Calculated properties

| Formula | Symmetry | System | observed | Method | Remark | Result |
|---|---|---|---|---|---|---|
| YMg2Ge | P4/mmm | - | - | r2SCAN | - | resistivity times mean free path along worst axis 17.5 ×10⁻¹⁶ Ω m² |
| K2BaPbBi2 | Pmc21 | - | - | r²SCAN+rVV10 | - | elastic constant (C44) 9.4 GPa; elastic constant (C55) 13.8 GPa; elastic constant (C66) 7.8 GPa |
| Pb2 Se2 Sn1 Te1 | P3m1 | - | - | CAM-B3LYP | doubtful: it relaxed to a cell whose proportions differ from the given one's by over 8% | calculated smallest direct gap 3.182 eV |
| C2 Hf1 Nb1 | R-3m | - | - | r²SCAN+DMFT at 600 K with a fixed double counting | - | magnetic ions' share of the states at the poorer edge of the gap by DMFT, taken as 0 if there is no gap or a wide band sets it 0.00 % |
| I1 O6 Pd1 Tl1 | P312 | - | - | r2SCAN | - | field gradient Vzz (Tl) -12.1 ×10²¹ V/m²; field gradient's asymmetry (Tl) 0.00; field gradient Vzz (I) 5.93 ×10²¹ V/m²; field gradient's asymmetry (I) 0.00; quadrupole coupling size (I) 98.6 MHz; highest NQR line (I) 29.6 MHz |
| beryllium silicate (Be2SiO4) | R-3 | - | formation enthalpy -2143.1 kJ/mol, or -3.1731 eV/atom (phenakite, 298 K) | r2SCAN | - | formation energy -3.01 eV per atom |
| C4H14CoN2O6P2 | C2/c | - | - | r²SCAN+rVV10 | - | bulk over shear modulus 3.59; longitudinal sound speed 4.05 km/s; transverse sound speed 1.83 km/s; mean sound speed 2.06 km/s; Debye temperature 293 K; minimum lattice thermal conductivity 0.98 W/(m K) |
| Se8 Sn3 Te1 | R-3m | antisite Te on the Sn sublattice (TeSn), in the growth environment that most promotes this defect | - | r²SCAN+rVV10 with HSE06 band edges | further charges may be stable; Its formation energy is below zero at every Fermi level, so either the crystal takes up this defect in bulk, or a competing phase that would limit it isn't listed | formation energy with Fermi level at valence band top (charge 0) -0.14 eV |
| Ca2 Ga1 Pd4 Sn3 | P-4m2 | - | - | r2SCAN | - | bulk modulus 83 GPa |
| Pd8Sb2As | C2/m | - | - | r2SCAN | - | volume 16.5 Å³ per atom |
| Au1 Ca1 Li1 | Imm2 | - | - | HSE06 | - | formation energy -0.51 eV per atom |
| PtTa2S4Se2 | - | Br substituting for Se in a sheet, 1 in 10 | - | PBEsol | doubtful | work function 5.13 eV |
| As2 Ba2 Mg1 | Cmc2_1 | hole carriers | - | HSE06+SOC | - | highest power factor over relaxation time (300 K) 5.2 ×10¹⁰ W/(m K² s); highest power factor over relaxation time (600 K) 14 ×10¹⁰ W/(m K² s); highest power factor over relaxation time (900 K) 22 ×10¹⁰ W/(m K² s) |
| Cu2 Pt1 Sc1 | Pmmn | - | - | r2SCAN | - | elastic constant (C11) 244 GPa; elastic constant (C12) 119 GPa; elastic constant (C13) 98.0 GPa; elastic constant (C22) 213 GPa; elastic constant (C23) 110 GPa; elastic constant (C33) 184 GPa |
| Ni3 Pd1 | P6_3/mmc | - | - | r2SCAN | - | shear modulus 70.5 GPa; Young's modulus 189 GPa; Poisson ratio 0.34; density 9.97 g/cm³; universal anisotropy index 0.94 |
| Ca1 Cl2 Fr2 I2 | I4/mmm | - | - | r²SCAN+rVV10 | - | field gradient Vzz (I) 8.16 ×10²¹ V/m²; field gradient's asymmetry (I) 0.00; quadrupole coupling size (I) 136 MHz; highest NQR line (I) 40.7 MHz; field gradient Vzz (Cl) 4.30 ×10²¹ V/m²; field gradient's asymmetry (Cl) 0.19 |